compound & symmetry & system & functional & remark & result \\
\hline
orthorhombic Na$_{2}$SrInF$_{8}$ & Pmmm & - & r²SCAN & - & computed whole band gap of the insulating spin 5.80 eV \\
cubic indium monochloride & Fm$\bar{3}$m & - & LDA & - & electron effective mass 0.20 electron masses \\
hexagonal SrNiO3 & P63/mmc & +3% uniaxial strain along [1-100] & HSE06+BSE & - & energy of the lowest bright exciton 2.772 eV \\
rhombohedral RbSmSe$_{2}$ & R$\bar{3}$m & - & r2SCAN+rVV10 & - & bulk over shear modulus 1.62; longitudinal sound speed 3.74 km/s; transverse sound speed 2.18 km/s; mean sound speed 2.42 km/s; Debye temperature 228 K; minimum lattice thermal conductivity 0.45 W/(m K) \\
monoclinic C$_{8}$H$_{10}$O$_{8}$P$_{2}$U & P2$_{1}$/c & - & r2SCAN+rVV10 shifted to the HSE06 gap & - & refractive index at 589 nm (at 34° from c) 1.65; refractive index at 589 nm (along b) 1.82; refractive index at 589 nm (at 39° from a) 1.83 \\
Na2CeCu2S4 & C2/m & - & r²SCAN & - & electron mass (along b) 8.4 m_e \\
monoclinic TlZrF$_{5}$ & P2$_{1}$/c & holes in the valence band & r2SCAN+SOC & - & highest power factor over relaxation time (300 K) 8.1 ×10¹⁰ W/(m K² s); highest power factor over relaxation time (600 K) 13 ×10¹⁰ W/(m K² s); highest power factor over relaxation time (900 K) 15 ×10¹⁰ W/(m K² s) \\
trigonal GaSiTe$_{3}$ & P$\bar{3}$1m & - & HSE06+SOC & - & undoped Seebeck coefficient with scattering by density of states (300 K) 471 μV/K; undoped Seebeck coefficient with scattering by density of states (600 K) 147 μV/K; undoped Seebeck coefficient with scattering by density of states (900 K) -8 μV/K \\
hexagonal Hf$_{2}$CrB$_{6}$ & P6/mmm & (10$\bar{1}$0) facet, slab thickness = 4.6 Å & PBEsol & - & surface energy 3.4 J/m² \\
LaAg & Cmcm & - & r²SCAN & - & reflectance (450 nm) 44 %; reflectance (550 nm) 53 %; reflectance (633 nm) 63 %; reflectance (650 nm) 64 % \\
orthorhombic hafnium tritelluride & Cmcm & - & r2SCAN+rVV10 & - & layer thickness between outermost nuclei 6.73 Å; layer spacing in the crystal 10.22 Å; shortest contact between layers 4.04 Å \\
monoclinic Al$_{4}$(P$_{2}$S$_{6}$)$_{3}$ & C2 & sulfur-site arsenic, 4c site (0.08, 0.18, 0.23) & r2SCAN+rVV10 with HSE06 band edges & - & emission width at 300 K (electron capture at charge 0) 0.46 eV \\
tetragonal CrRu$_{4}$Ga$_{2}$Al & P4/mmm & (112) facet & r²SCAN & - & surface energy 2.2 J/m² \\
trigonal Gd$_{2}$CBr$_{2}$ & P$\bar{3}$m1 & - & r2SCAN+rVV10 shifted to the HSE06 gap & - & computed onset above band gap 0.08 eV; onset of direct absorption at 10 per μm 1.11 eV; direct absorption at 589 nm 15 per μm; efficiency of an ideal solar cell 0.5 μm thick by direct absorption 28.5 % \\
monoclinic ZnNi$_{4}$O$_{5}$ & C2/m & (31$\bar{2}$) facet, terminated by ZnNi$_{4}$O$_{5}$ over ZnNi$_{4}$O$_{5}$ & r2SCAN+U & - & moment within spheres of topmost atoms (Ni) 1.65 μB \\
rhombohedral tricesium hexafluoroaluminate & R$\bar{3}$ & - & r²SCAN & - & computed band gap 7.4 eV \\
hexagonal Hf$_{6}$RuTe$_{2}$ & P$\bar{6}$2m & - & r²SCAN & - & colour CIELAB (L*) 77; colour CIELAB (a*) -1; colour CIELAB (b*) 1; colour CIELAB (C*) 1 \\
tetragonal Ca$_{2}$MnO$_{3}$ & I4/mmm & - & r2SCAN+U & - & largest spin moment within a sphere 4.28 μB \\
Si2STe3 & Cm & - & rVV10 & - & lowest optical phonon at the zone centre (negative if imaginary) 48.79 cm⁻¹ \\
beta-Si3N4 & P63/m & Mg on Si's site next to P on Si's site & r²SCAN & - & lowest energy found relative to the nearest pair (charge -1, 3.89 Å apart) 0.66 eV \\
triclinic C$_{4}$H$_{22}$Cl$_{3}$O$_{10}$Pr & P$\bar{1}$ & - & r2SCAN+rVV10 & 4f levels left out & energy above hull 67 meV/atom; density 2.12 g/cm³ \\
monoclinic La$_{6}$CP$_{2}$Se$_{3}$ & C2/m & - & r2SCAN+rVV10 & - & nearest neighbours (La–C) 2.73 Å; nearest neighbours (La–P) 2.94 Å; nearest neighbours (La–Se) 3.03 Å \\
InSn4Te5 & Immm & - & r2SCAN+rVV10 & - & field gradient Vzz (In) -1.18 ×10²¹ V/m²; field gradient's asymmetry (In) 0.06; quadrupole coupling size (In) 21.9 MHz; highest NQR line (In) 3.65 MHz \\
SrCuCrS3 & P21/m & at 600 K & r²SCAN & - & lattice thermal conductivity (a) 1.0 W/(m K); lattice thermal conductivity (b) 2.1 W/(m K); lattice thermal conductivity (c) 1.3 W/(m K) \\
CuPdO2 & Pmna & at 600 K & r²SCAN & - & lattice thermal conductivity 25 W/(m K); isotopically pure lattice thermal conductivity 25 W/(m K); lattice thermal conductivity in 100 nm grains 14 W/(m K); lattice thermal diffusivity 7.4 mm²/s; isochoric heat capacity 3.34 MJ/(m³ K); heat capacity weighted anharmonic linewidth percent of frequency 1.4 \\
Pnma HfSi(001) on Fm-3m CeO2(111) & - & - & r2SCAN+rVV10 & this method failed a lab check: work of separation & work of separation 2.35 J/m² \\
orthorhombic RhIr$_{2}$Zn$_{8}$ & Immm & - & r²SCAN & - & reflectance (450 nm) 53 %; reflectance (550 nm) 54 %; reflectance (633 nm) 58 %; reflectance (650 nm) 59 % \\
ThRe₄P₂ & Cmmm & - & r²SCAN & - & states at Fermi level with spin-orbit coupling 0.28 per eV per atom \\
rhombohedral InGa$_{2}$B$_{2}$Sb$_{5}$ & R3m & (11$\bar{2}$0) facet, slab thickness = 6.1 Å & HSE06 & doubtful: it includes the strain energy of another functional's geometry & surface energy 0.3 J/m² \\
rhombohedral Ca$_{3}$Pd$_{2}$Ga$_{7}$ & R$\bar{3}$m & - & r²SCAN & - & unscreened plasma energy of free electrons 5.01 eV; least unscreened plasma energy over polarisations 4.62 eV; lowest plasmon 13.04 eV; plasmonic quality −ε1/ε2 at 633 nm 0.69; sunlight absorbed by an opaque piece 31 %; daylight through a 10 nm film 31 % \\
hexagonal Cu$_{3}$Ir & P6$_{3}$/mmc & - & PET-OMAD-S (machine-learned potential) & - & volume 12 Å³ per atom \\
monoclinic La$_{2}$WMoC$_{3}$ & Cm & - & r²SCAN & - & mean Bader charge (La) 1.44 e; mean Bader charge (W) 1.09 e; mean Bader charge (Mo) 0.94 e; mean Bader charge (C) -1.64 e \\